Computed values

Crystal	Symmetry	Case	Method	Result
RbIn<sub>2</sub>As<sub>2</sub>	C2/m	-	r2SCAN+rVV10	shear modulus G 14 GPa; elastic modulus (E) 36 GPa
SrPtAs	P63/mmc	-	r²SCAN	bulk modulus 81 GPa
Al<sub>3</sub>AsSb<sub>2</sub>	Imm2	at p = 4.5 GPa	PET-OMat-S (machine-learned potential)	V/N 25.9 A^3/atom
Cs2CeHo2Se6	C2/m	-	r2SCAN+rVV10 shifted to the HSE06 gap	refractive index n for 589 nm light polarised normal to (001) 2.28; refractive index n along [100] at λ = 589 nm 2.70; real part of the refractive index for E ∥ b at 589 nm 2.71